First-principles data

ZrWS8 (P422, tetragonal)
functional: DFT-PBE
volume of the conventional unit cell (Z = 1): 193.4 Å³

Hf2GeO5 (P21/c, monoclinic)
functional: DFT-HSE06
volume of the conventional unit cell (32 atoms): 408.3 Å³
volume per atom: 12.76 Å³

Ta4VSb4 (I4/m, tetragonal)
functional: DFT-r2SCAN
volume of the conventional unit cell (18 atoms): 373.1 Å³

Zn6TiO8 (Fm-3m, cubic)
functional: SevenNet-l3i5 (machine-learned potential)
volume of the conventional unit cell (Z = 4): 648.8 Å³

Sc2CuGe (Amm2)
functional: DFT-r2SCAN
volume of the conventional unit cell: 149.2 Å³
number of formula units Z: 2

beta-cristobalite silica (I-42d, tetragonal)
functional: revPBE+D3(BJ)
volume of the conventional unit cell (12 atoms): 169.5 Å³

Rb2NaMnF6 (I4/mmm)
functional: DFT-PBE
volume of the conventional unit cell (20 atoms): 321.0 Å³
volume per atom: 16.05 Å³

Ca2LaTi3N6 (Pmmn, orthorhombic)
functional: DFT-r2SCAN
volume of the conventional unit cell (24 atoms): 322.6 Å³
volume per atom: 13.44 Å³

SnTe (R3m)
functional: DFT (LDA)
volume of the conventional unit cell (hexagonal axes): 180.8 Å³
number of atoms in the cell: 6

Ga4N3P (R3m)
functional: PET-OMat-S (machine-learned potential)
volume of the conventional unit cell (hexagonal axes): 329.2 Å³
number of formula units Z: 3
volume per atom: 13.72 Å³

InGa3N3As (Cm, monoclinic)
functional: r2SCAN+D4
volume of the conventional unit cell: 237.2 Å³
number of atoms in the cell: 16

LaHf5N4 (C2/m, monoclinic)
functional: DFT-r2SCAN
volume of the conventional unit cell: 303.8 Å³
number of atoms in the cell: 20